Computed values

V₂F₇ (space group No. 74) | r²SCAN with the gap of HSE06, with independent particles | film extinction coefficient at 365 nm: 0.22 | film refractive index at 365 nm: 1.49
ditungsten boride (W₂B) (space group No. 140) | r²SCAN, with independent particles | film extinction coefficient at 365 nm: 2.66 | film refractive index at 365 nm: 3.33